Simulation summary

Crystal & Symmetry & Method & Permittivity at 633 nm (ε1) & Permittivity at 633 nm (ε2) \\
\hline
scandium monoselenide (ScSe) & P$\bar{6}$m2 & DFT-r2SCAN & 6.2 & 8.2 \\